First-principles data

crystal; symmetry; system; theory; remark; result
CaSnO3; Cmcm; +2% uniaxial strain along [100], other dimensions held; r²SCAN+D3(BJ)-ATM; -; "lowest optical phonon at the zone centre (negative if imaginary) 88.17 cm⁻¹; mean electronic relative permittivity 3.956; long-wavelength refractive index (mean over directions) 1.989"
rhombohedral Ta2Fe3Mn; R-3m; -; GGA-PBEsol; doubtful; lowest optical phonon at the zone centre (negative if imaginary) 106.2 cm⁻¹
trigonal ordered Ba0.5Ca0.5CuZn; P-3m1; at the lattice parameters of BaCaAg2Zn2; GGA-PBEsol; -; lowest optical phonon at the zone centre (negative if imaginary) 44.21 cm⁻¹
triclinic Cd4Zn2Se2Te3S; P1; (100) in-plane biaxial strain of +1%; Stillinger-Weber (force field); -; lowest optical phonon at the zone centre (negative if imaginary) 64.76 cm⁻¹